## CoPdSb₂ (101̄1) surface [P3̄m1, No. 164], Co termination above Sb and, on the other side, Sb termination above Pd
DFT (r2SCAN) results
mean surface excess energy per unit area: 1.04 J/m²
half the trace of the mean surface stress tensor (tensile positive): 0.6 N/m

## GaAlO₃ (101̄1) surface [R32, No. 155], O termination above Al and, on the other side, O termination above Ga, O and Ga
DFT (r2SCAN) results
mean surface excess energy per unit area: 1.98 J/m²
height of occupied surface states above the valence-band maximum (VBM): 1.02 eV
energy separation of unfilled surface states below the conduction-band bottom: 0.63 eV
half the trace of the mean surface stress tensor (tensile positive): 0.5 N/m

## 4H-BaRhO3 [P63/mmc], (10-11) surface, ending in RhO2 over BaO3 and, on the other side, ending in Rh over O
DFT (r2SCAN) results
mean surface excess energy per unit area: 1.11 J/m²
half the trace of the mean surface stress tensor (tensile positive): 1.0 N/m

## Sc₇Cl₁₂ (112̄0) surface [R3, No. 146], Cl termination above Cl and Cl
DFT (r2SCAN) results
mean surface excess energy per unit area: 0.19 J/m²
half the trace of the mean surface stress tensor (tensile positive): 0.0 N/m

## YCuAgIn [F-43m], (111) surface, ending in half a plane of Cu over Y and, on the other side, ending in half a plane of Cu over In
DFT (r2SCAN) results
mean surface excess energy per unit area: 1.25 J/m²
half the trace of the mean surface stress tensor (tensile positive): 1.4 N/m

## CdIn₄As₄S (011̄20) surface [R3m, No. 160], CdIn₄As₄S termination above CdIn₄As₄S
r2SCAN+rVV10 results
mean surface excess energy per unit area: 0.67 J/m²
half the trace of the mean surface stress tensor (tensile positive): 0.5 N/m

## La2YB10O19 [C2], (001) surface, ending in O over O and LaBO2 and, on the other side, ending in O over LaBO2
DFT (r2SCAN) results
mean surface excess energy per unit area: 0.60 J/m²
half the trace of the mean surface stress tensor (tensile positive): 2.7 N/m

## CaCu5-type LaCo₅ (0001) surface, LaCo₂ termination above 3 Co and, on the other side, 3 Co termination above LaCo₂
DFT (r2SCAN) results
mean surface excess energy per unit area: 1.87 J/m²
half the trace of the mean surface stress tensor (tensile positive): 1.1 N/m

## BiTe₂Br₄ (010) surface [P1̄, No. 2], Te termination above Br and, on the other side, Br termination above BiBr
r2SCAN+rVV10 results
mean surface excess energy per unit area: 0.23 J/m²
height of occupied surface states above the valence-band maximum (VBM): 0.21 eV
half the trace of the mean surface stress tensor (tensile positive): 0.0 N/m

## AgInAl₄Te₈ (001) surface [C2, No. 5], a half layer of Te termination above Te and AgAl and, on the other side, a half layer of Te termination above Al, Te, Te and InAl
r2SCAN+rVV10 results
mean surface excess energy per unit area: 0.56 J/m²
height of occupied surface states above the valence-band maximum (VBM): 0.36 eV
half the trace of the mean surface stress tensor (tensile positive): 0.2 N/m

## Ni₂VSn (100) surface [C2/m, No. 12], Ni termination above Sn and Ni and, on the other side, V termination above Ni
DFT (r2SCAN) results
mean surface excess energy per unit area: 1.71 J/m²
half the trace of the mean surface stress tensor (tensile positive): 0.6 N/m

## Ca₂Pd₃Al (101̄1) surface [R3̄m, No. 166], Pd termination above Ca and, on the other side, Ca termination above Pd₂Al
DFT (r2SCAN) results
mean surface excess energy per unit area: 1.09 J/m²
half the trace of the mean surface stress tensor (tensile positive): 1.8 N/m

## Zr₉Mo₄O₃ (0001) surface [P6₃/mmc, No. 194], 3 Zr termination above MoO₃ and, on the other side, Zr₃Mo₃ termination above 3 Zr
DFT (r2SCAN) results
mean surface excess energy per unit area: 2.14 J/m²
half the trace of the mean surface stress tensor (tensile positive): 2.9 N/m

## SrCaZn₂F₈ (112) surface [I4̄, No. 82], F termination above F and F
DFT (r2SCAN) results
mean surface excess energy per unit area: 0.58 J/m²
height of occupied surface states above the valence-band maximum (VBM): 0.79 eV
half the trace of the mean surface stress tensor (tensile positive): 0.8 N/m

## Hf₂Co₁₂P₇ (112̄0) surface [P6̄, No. 174], CoP termination above P and, on the other side, Co termination above Hf₂P, Co, CoP and CoP
DFT (r2SCAN) results
mean surface excess energy per unit area: 2.44 J/m²
half the trace of the mean surface stress tensor (tensile positive): 1.3 N/m

## AuTe₂F (201̄) surface [Cm, No. 8], Te termination above Au and, on the other side, F termination above Te
r2SCAN+rVV10 results
mean surface excess energy per unit area: 0.67 J/m²
half the trace of the mean surface stress tensor (tensile positive): 0.1 N/m